At the r²SCAN level, orthorhombic La₄O₄SeS₂ [No. 38] (for T = 600 K) shows a median speed (heat carriers along the worst direction) of 1.9 km/s and a median lifetime (heat carriers along the worst direction) of 12 ps.
According to r²SCAN, tetragonal BaCu₄Ga₄ [No. 87] has a reflectance (450 nm) of 61 %, a reflectance (550 nm) of 65 %, a reflectance (633 nm) of 63 % and a reflectance (650 nm) of 63 %.